Simulation summary

r²SCAN predicts that LiMgCu$_{12}$Al$_2$ (space group #44) (-1.6% biaxial strain in the (010) plane) has a longest Li–neighbour distance in the first coordination sphere of 2.580 Å and a lattice strain Δd/d$_0$ of the (010) planes of 0.825 %.